DFT results

ZrSiC2 (space group P63mc) by DFT-PBE -> conventional cell volume (8 atoms) 107.4 Å³
KMnO4 (space group Pnna) by DFT-r2SCAN -> unit-cell volume (24 atoms) 403.0 Å³
alpha-aluminum fluoride by DFT-PBE -> conventional cell volume (hexagonal axes) 283.1 Å³, number of atoms in the cell 24
Zr3HfSe7S (space group No. 5) by DFT (LDA) -> volume of the unit cell (24 atoms) 580.6 Å³, volume per atom 24.19 Å³